First-principles data

r2SCAN+rVV10 gives InSbSe2 (R3m) a ΔH_f of -0.30 eV atom⁻¹.
r2SCAN meta-GGA gives NiCu3 (Imm2) a 3d-projected electron count per Ni site in the occupied bands of 9.0, a Ni 3d-band center vs. E_F (occupied states) of -1.43 eV, a 3d-projected electron count per Cu site in the occupied bands of 9.8 and a Cu 3d-band center vs. E_F (occupied states) of -3.01 eV.
r2SCAN shifted to the HSE06 gap predicts that SrTeO4 (I4_1/a) has a direct absorption edge (α = 1 μm⁻¹) of 4.36 eV, a calculated energy difference ΔE (absorption onset minus band gap) of 0.02 eV, a direct absorption edge (α = 10 μm⁻¹) of 4.93 eV, an absorption coefficient at 589 nm from direct transitions of 0.00 per μm and an ideal solar cell efficiency η (thickness L = 0.5 μm, direct absorption) of 0.0 %.
r2SCAN meta-GGA gives Cs3KOs2O8 (P-3m1) a NN Os–O separation of 1.77 Å, a NN K–O separation of 2.69 Å and a NN Cs–O separation of 2.90 Å.
DD-RSH-CAM gives In on Sb's site in orthorhombic Sb2Se3 (Pnma) (site 4c at 0.36 0.25 0.96) (remark: further charges may be stable) a charge-state transition level (0/2-) referenced to the VBM of 1.20 eV and a charge-state transition level (0/2-) under the CBM of 0.18 eV.
r2SCAN meta-GGA gives Ag2GaS3 (Imm2) an incompressibility of 64 GPa.
r2SCAN+rVV10 gives Rh2Bi5 (C2/c) a mean Rh Bader volume of 20.1 Å^3 and a mean Bi Bader volume of 26.5 Å^3.
HSE06+BSE predicts that TlCl3 (C2/m) has a ground-state direct-exciton binding energy of 1.013 eV and an E_opt (first bright exciton) of 2.609 eV.